Computed values

In3AlBi4 in I-42m; r²SCAN+rVV10; shear modulus 19 GPa; Young's modulus (Y) 49 GPa
largely disordered BaMg deposited on HfO2, with 4.5 interfacial O atoms per nm²; r²SCAN with HSE06 band edges (remark: a learned potential made the glass; doubtful); hole Schottky barrier 4.611 eV
V3S5 in P1; r²SCAN+U and PBEsol+U (remark: signs depend on the cell's orientation); piezoelectric modulus d31 -2.4 pC/N; piezoelectric modulus d32 6.2 pC/N; piezoelectric modulus d33 5.9 pC/N; piezoelectric modulus d34 -12.9 pC/N; piezoelectric modulus d35 -3.4 pC/N; piezoelectric modulus d36 -5.4 pC/N
hexagonal MgB2 (0001) deposited on wurtzite-stannite Cu2HgSiS4 (010); r²SCAN+rVV10 (remark: this method failed a lab check: work of separation); interface separation energy 1.04 J/m2
GaTlF6 in R-3, No. 148; DFT (PBEsol); formation enthalpy -2.20 eV atom⁻¹
AlPuF6 in Fm-3m, No. 225; hybrid DFT (HSE06); calculated bandgap energy 4.03 eV
PdNb2Se6 in C2/m, No. 12, -1.5% biaxial strain parallel to (100); SG4; density of electronic states g(E) within roughly 0.2 eV on either side of the Fermi level 0.231 states/eV per atom
CdAsP in I212121, P vacancy, in the growth that favours it most; r²SCAN with HSE06 band edges (remark: further charges may be stable); formation energy ΔEf with the Fermi level at the center of the bandgap 1.11 eV
ZnSiN2 in R3m, No. 160, ε_biax = -1.5% in the (10-10) plane, all other strains zero; HSE06+D3(BJ); calculated bandgap energy 2.12 eV
MoTe2O7 in P21/c, No. 14, (001)-oriented surface; DFT (r2SCAN); specific surface energy 0.33 J/m2
Mo3S3I in R-3, No. 148, tellurium atom occupying an iodine lattice site, 1 of 4 replaced; r²SCAN+SOC; density of electronic states g(E) within roughly 0.4 eV on either side of the Fermi level 0.587 states/eV per atom
Cu3GeSe2S2 in Fmm2; DFT (r2SCAN); spectral position of the reflectivity minimum 480 nm; reflectance at the dip minimum 20 %
Cu2Ga2Te3Se in C2; r²SCAN+rVV10; shear modulus 29.1 GPa; Young's modulus (Y) 75.2 GPa; negative ratio of transverse to axial strain 0.29; crystallographic density Dx 5.93 g/cm^3; bulk modulus 61.0 GPa; universal elastic anisotropy index 0.73
cubic diamond (C), oxygen–sulfur defect pair (O_C–S_C); DFT (r2SCAN) (remark: O_C–S_C(-2) has rearranged away from the named sites); Eb (energy cost of separating the pair) for O_C′′ + S_C^{×} -> (O_C–S_C)′′ 5.98 eV
Sr3Ge2O7 in I4/mmm, No. 139, 300 K; DFT (r2SCAN); κph ∥ a 9.1 W/(m K); lattice thermal conductivity along the b axis 9.1 W/(m K); lattice thermal conductivity along the c axis 5.2 W/(m K)
CaZn2Sn2 in C2/m, No. 12; DFT (r2SCAN) (remark: metallic, and in good metals electrons carry most of the heat); K/G 1.83; P-wave velocity VP 4.06 km/s; shear-wave speed cs 2.28 km/s; average sound velocity 2.54 km/s; θ_Debye 264 K; minimal lattice thermal conductivity (k_min) 0.59 W/(m K)
YIr2B2 in Fddd; DFT (r2SCAN); Re εr at 633 nm wavelength 7.0; ε″(633 nm) 9.6
Pr2Ta2O7Cl2 in C2/m; r²SCAN shifted to the HSE06 gap; refractive index n (λ → ∞) 2.08; ε∞ 4.31; n(589 nm) 2.12; long-wavelength birefringence 0.027; birefringence value (Δn) at λ = 589 nm 0.034; Abbe number (νd) 35
SrLaAuSTe2 in Cmcm; r²SCAN+rVV10; formation enthalpy -1.59 eV atom⁻¹
K5Na3Mo4O16 in P1, No. 1, neodymium atom occupying a sodium lattice site, 1a position (0.72, 0.38, 0.59), optimal growth conditions for forming this defect; r²SCAN with HSE06 band edges (remark: further charges may be stable); defect formation energy ΔHD,q (q = +2, EF = EV) -6.85 eV; defect formation energy ΔHD,q (q = +1, EF = EV) -2.33 eV; defect formation energy ΔHD,q (q = 0, EF = EV) 2.67 eV
Sc4Pd5Zn in P4/mmm, No. 123; DFT (r2SCAN); spectral position of the reflectivity minimum 410 nm; reflectance at the dip minimum 25 %
Ru4C in P-3m1, No. 164; DFT (r2SCAN); crystallographic density Dx 11.57 g/cm^3; formation energy with respect to competing phases 76 meV/atom; cohesive energy Ec 6.48 eV atom⁻¹; density of states at the Fermi level 0.61 per eV per atom
KH3As4O12 in P1, No. 1; hybrid DFT (HSE06); calculated lowest direct bandgap 5.20 eV; calculated Eg (with SOC) 5.17 eV
SrFeNiP2 in I-4m2, No. 119; DFT (r2SCAN); shear modulus 45.7 GPa; Young's modulus (Y) 115 GPa; negative ratio of transverse to axial strain 0.26; crystallographic density Dx 5.11 g/cm^3; bulk modulus 77.0 GPa; universal elastic anisotropy index 0.66